Computed values

When I41/amd HfSiO4(110) on P63/mmc Ti(10-10) is calculated with r²SCAN+rVV10 (remark: this method missed its lab check), the out-of-plane electronic dielectric constant of the film is 3.67.